We ran r2SCAN+rVV10 on Sr3CaS4 in No. 65 and found that its elastic constant (C44) is 29.0 GPa, its elastic constant (C55) is 54.8 GPa and its elastic constant (C66) is 29.2 GPa.
We ran r2SCAN+U on Ni3TiSb2(PO4)6 in No. 146 and found that its elastic constant (C11) is 177 GPa, its elastic constant (C12) is 69.8 GPa, its elastic constant (C13) is 64.0 GPa, its elastic constant (C33) is 159 GPa, its elastic constant (C44) is 40.0 GPa and its elastic constant (C14) is 7.4 GPa.
When C4H9ClO2S in No. 14 is calculated with r2SCAN+rVV10, the elastic constant (C11) is 23.6 GPa, the elastic constant (C12) is 9.7 GPa, the elastic constant (C13) is 8.6 GPa, the elastic constant (C22) is 22.1 GPa, the elastic constant (C23) is 13.6 GPa and the elastic constant (C33) is 18.7 GPa.
We ran r2SCAN+rVV10 on C14H22Cu3O16S2 in No. 2 and found that its elastic constant (C24) is -2.0 GPa, its elastic constant (C25) is 1.6 GPa, its elastic constant (C26) is 0.5 GPa, its elastic constant (C34) is 4.6 GPa, its elastic constant (C35) is 7.6 GPa and its elastic constant (C36) is 0.7 GPa.